Simulation summary

At the DFT-r2SCAN level, the Si–N complex (Si_C–N_i) in 4H-silicon carbide (P63mc, #186) (remark: Si_C–N_i(0) is lower with its parts further apart; Si_C–N_i can rearrange into a lower defect) shows a metastable transition level above valence band (+1/0) of 1.80 eV and a metastable transition level above valence band (0/-1) of 1.96 eV.
At the DFT-r2SCAN level, the N–H complex (N_O–H_i) in rock-salt magnesium oxide shows a metastable transition level above valence band (-1/-2) of 4.18 eV.